SrHg2Br6 (space group C2/m) / r²SCAN+rVV10 / unit cell volume (Z = 2) 584.3 Å³ / volume per atom 32.46 Å³
tetragonal TlS (space group I4/mcm, tetragonal) / revPBE+D3 / unit cell volume 411.2 Å³ / number of formula units Z 8 / volume per atom 25.70 Å³
cubic Fe12NiPd3 (space group Pm-3m, cubic) / SOGGA / unit cell volume (Z = 1) 191.8 Å³
Sc3RuAl2 (space group P4/mmm) / DFT-HSE06 / unit cell volume 109.4 Å³ / number of formula units Z 1 / volume per atom 18.24 Å³
LTA-type zeolite SiO2 / DFT-r2SCAN / unit cell volume 1689 Å³ / number of atoms in the cell 72
tetragonal TiMnCo2 (space group P4/mmm, tetragonal) / DFT-PBEsol / unit cell volume 47.45 Å³ / number of atoms in the cell 4
monoclinic TlSr2YBr8 (space group P2/m, monoclinic) / r²SCAN+rVV10 / unit cell volume 438.5 Å³ / number of atoms in the cell 12
rhombohedral BaTl2MoWO8 (space group R3m, rhombohedral) / SevenNet-0 (machine-learned potential) / unit cell volume (hexagonal axes) 763.8 Å³ / number of atoms in the cell 39
triclinic Tl2Ba3I8 (space group P1, triclinic) / r²SCAN+rVV10 / unit cell volume 560.6 Å³ / number of formula units Z 1 / volume per atom 43.12 Å³
orthorhombic LiCuO2 (space group Pnma, orthorhombic) / DFT-r2SCAN / unit cell volume (16 atoms) 146.6 Å³
monoclinic Al2Ga2P3As (space group Pm, monoclinic) / PET-OMAD-S (machine-learned potential) / unit cell volume 167.2 Å³ / number of atoms in the cell 8 / volume per atom 20.90 Å³
tetragonal CoPtCu2 (space group P4mm, tetragonal) / DFT-PBE / unit cell volume (4 atoms) 51.08 Å³
trigonal Cs3Ag2AcF9 (space group P-3m1, trigonal) / DFT-r2SCAN / unit cell volume 306.3 Å³ / number of atoms in the cell 15 / volume per atom 20.42 Å³
Zn7S3Te2Se2 (space group Imm2) / MACE-MPA-0 (machine-learned potential) / unit cell volume 663.8 Å³ / number of formula units Z 2 / volume per atom 23.71 Å³
triclinic Ba2Te2S5 (space group P-1, triclinic) / r²SCAN+rVV10 / unit cell volume (9 atoms) 271.2 Å³
monoclinic NaAlS2 (space group Cc, monoclinic) / r²SCAN+rVV10 / unit cell volume 1348 Å³ / number of formula units Z 16 / volume per atom 21.06 Å³